Calculated properties

formula & symmetry & case & method & computed band gap [eV] & measured \\
\hline
Co2(SeO3)Cl2 & P2_1/m, #11 & - & HSE & 4.1 & - \\
Sr8Pt2PdAu & P-1, #2 & - & HSE & 0.0 & - \\
diniobium trioxide (Nb2O3) & C2/c, #15 & - & HSE & 0.0 & - \\
InSbSTe2 & Imm2, #44 & - & AM05 & 0.0 & - \\
CeMoO4Cl & P2_1/c, #14 & - & r²SCAN+U & 1.2 & - \\
RhSbS (001) & P2_13, #198 & film thickness 6.0 Å & HSE & 0.9 & - \\
Sc3VRu4 & P4/mmm & - & HSE & 0.0 & - \\
Ba2BiInS5 & Cmc2_1, #36 & - & GW (G0W0@r²SCAN) & 2.6 & optical gap = 1.55 eV (powder, 298 K, diffuse reflectance) \\
Hf3PbO8 & Immm & -1% biaxial strain in the (001) plane & HSE12 & 3.6 & - \\
La3Ir0.375Nb0.625O7 & Cmcm, #63 & random substitutional alloy & HSE & 1.8 & - \\
MgBe4Se2S3 & Imm2, #44 & - & DD-r²SCANH with spin-orbit coupling & 4.2 & - \\
RbAg2VBr8 & P-1, #2 & - & HSE & 0.6 & - \\
La2InFeO6 & R-3, #148 & in the unit cell of La2GaFeO6 & HSE & 3.3 & - \\
ZrAuZn4 & P6/mmm, #191 & biaxial ε∥ = -0.8%, (11-20) plane & r²SCAN & 0.0 & - \\
ternary skutterudite Ge3Ir2S3 & R-3 & - & HSE & 1.6 & - \\
LiCa2NTe & P4/mmm, #123 & - & HSE & 1.3 & - \\
C19H13Cl2NO2S & P-1 & - & HSE & 3.9 & - \\
LiNbO3-type ZnTiO3 & R3c & +3% biaxial strain in the (0001) plane, other dimensions held & DD-r²SCANH & 5.0 & unstrained ZnTiO3 (R-3): band gap = 3.1 eV \\
Ca4AuSb3 & Cc & - & r²SCAN+rVV10 & 0.6 & - \\
YRhO3 & Cmcm, #63 & - & HSE & 3.0 & - \\
Cs2CeO3 & Cmc2_1, #36 & - & HSE & 4.0 & - \\
ThCr2Si2-type SrCo2Si2 & - & biaxial ε∥ = -1%, (001) plane & HSE & 0.0 & - \\
A15 Mo3Sn & Pm-3n, #223 & - & HSE & 0.0 & - \\
ordered Sc2S2Te0.5Se0.5 & Imm2, #44 & - & HSE & 2.5 & - \\